Computed values

Task: estimate the PBEsol result for Ca5Ag4Al (space group P4/mmm).
Answer: shear modulus (VRH average) 19.88 GPa, VRH Young's modulus 51.58 GPa, c11 58.26 GPa, c12 34.27 GPa, c13 34.75 GPa and c33 58.01 GPa

Task: estimate the PET-OMat-S (machine-learned potential) result for MgPd5Al2 intermetallic (space group No. 139).
Answer: shear modulus (VRH average) 52.55 GPa, VRH Young's modulus 139.0 GPa, c11 189.1 GPa, c12 93.86 GPa, c13 111.4 GPa and c33 163.4 GPa

Q: What does PET-OMAD-S (machine-learned potential) give for C3 Hf1 Si2 (space group No. 25)?
A: The shear modulus (VRH average) is 70.18 GPa, the VRH Young's modulus is 186.6 GPa, the polycrystalline Poisson's ratio ν (Hill average) is 0.329, the longitudinal sound velocity vl (polycrystalline) is 6.661 km/s, the polycrystalline transverse sound velocity is 3.359 km/s and the Debye temperature from elastic wave velocities is 489.2 K.

Q: What does PET-OMat-S (machine-learned potential) give for Y4Sc3 intermetallic (space group No. 139)?
A: The shear modulus (VRH average) is 16.84 GPa, the VRH Young's modulus is 44.31 GPa, the c11 is 68.90 GPa, the c12 is 13.73 GPa, the c13 is 36.47 GPa and the c33 is 49.77 GPa.

Task: estimate the SevenNet-0 (machine-learned potential) result for Hf6C2B (space group P-31c).
Answer: shear modulus (VRH average) 46.52 GPa, VRH Young's modulus 124.8 GPa, highest zone-center phonon frequency of the computed cell 601.7 1/cm, energy difference ΔE with respect to the P-31m arrangement having 67% dissimilar-atom pairs -0.196 meV per atom, polycrystalline Poisson's ratio ν (Hill average) 0.342 and longitudinal sound velocity vl (polycrystalline) 4.018 km/s

Q: What does PET-OMAD-S (machine-learned potential) give for Li1 Lu1 Na1 S4 Sb1 (space group No. 10)?
A: The shear modulus (VRH average) is 26.98 GPa, the VRH Young's modulus is 70.00 GPa, the polycrystalline Poisson's ratio ν (Hill average) is 0.297, the longitudinal sound velocity vl (polycrystalline) is 4.513 km/s, the polycrystalline transverse sound velocity is 2.423 km/s and the Debye temperature from elastic wave velocities is 294.1 K.

Task: estimate the MACE-MPA-0 (machine-learned potential) result for Fe2Ir4GaAl intermetallic (space group No. 123).
Answer: shear modulus (VRH average) 55.10 GPa, VRH Young's modulus 153.7 GPa, c11 362.8 GPa, c12 132.7 GPa, c13 231.5 GPa and c33 265.4 GPa

Q: What does PET-MAD-S 1.6+D3(BJ) (machine-learned potential) give for Ga3 In5 Se4 Te4 (space group No. 8)?
A: The shear modulus (VRH average) is 14.80 GPa, the VRH Young's modulus is 36.86 GPa and the polycrystalline Poisson's ratio ν (Hill average) is 0.245.

Q: What does PET-OMAD-S (machine-learned potential) give for Sc2InYN4 (space group R-3m)?
A: The shear modulus (VRH average) is 113.7 GPa, the VRH Young's modulus is 280.9 GPa, the c11 is 345.4 GPa, the c12 is 102.0 GPa, the c13 is 87.87 GPa and the c33 is 348.0 GPa.

Task: estimate the PET-OMAD-S (machine-learned potential) result for Ba2AuP (space group R3m).
Answer: shear modulus (VRH average) 12.05 GPa, VRH Young's modulus 31.59 GPa, c11 43.30 GPa, c12 22.63 GPa, c13 20.42 GPa and c33 38.37 GPa

Q: What does PBEsol give for As1 B1 Si2 (space group No. 122)?
A: The shear modulus (VRH average) is 83.26 GPa, the VRH Young's modulus is 200.0 GPa, the c11 is 197.5 GPa, the c12 is 67.95 GPa, the c13 is 70.40 GPa and the c33 is 190.9 GPa.

Q: What does MACE-MPA-0 (machine-learned potential) give for TaPd5Zn4 intermetallic (space group No. 123)?
A: The shear modulus (VRH average) is 56.38 GPa, the VRH Young's modulus is 149.7 GPa, the c11 is 222.0 GPa, the c12 is 99.43 GPa, the c13 is 122.2 GPa and the c33 is 171.8 GPa.

Q: What does PET-OMat-S (machine-learned potential) give for MnFe3Co3Pt (space group P4mm) (remark: not the ground state)?
A: The shear modulus (VRH average) is 42.96 GPa, the VRH Young's modulus is 116.6 GPa, the c11 is 159.8 GPa, the c12 is 126.6 GPa, the c13 is 122.0 GPa and the c33 is 161.8 GPa.

Task: estimate the PET-OMat-S (machine-learned potential) result for N1 P1 Ru1 (space group No. 8).
Answer: shear modulus (VRH average) 143.4 GPa, VRH Young's modulus 355.9 GPa, highest zone-center phonon frequency of the computed cell 740.8 1/cm, total-energy difference E − E(ordered Pmn21) 50.92 meV per atom, polycrystalline Poisson's ratio ν (Hill average) 0.241 and longitudinal sound velocity vl (polycrystalline) 7.795 km/s

Q: What does LDA give for Ni2Sn intermetallic (space group No. 227)?
A: The shear modulus (VRH average) is 39.31 GPa, the VRH Young's modulus is 109.4 GPa, the c11 is 189.6 GPa, the c12 is 157.2 GPa, the c44 is 70.10 GPa and the polycrystalline Poisson's ratio ν (Hill average) is 0.392.

Q: What does PET-OMat-S (machine-learned potential) give for Mg6PtAg intermetallic (space group No. 139)?
A: The shear modulus (VRH average) is 24.60 GPa, the VRH Young's modulus is 63.58 GPa, the c11 is 110.6 GPa, the c12 is 14.70 GPa, the c13 is 46.09 GPa and the c33 is 48.68 GPa.